DFT results

r2SCAN with hybrid band edges gives a ML WSe2 channel with an a-AlNbO4 dielectric (remark: a learned potential made the glass; this method failed its lab check) a valence-edge offset (barrier for holes) of 3.961 eV.